Calculated properties

hexagonal MgPtCd (P63/mmc) by r²SCAN -> unit cell volume 104.7 Å³, number of formula units Z 2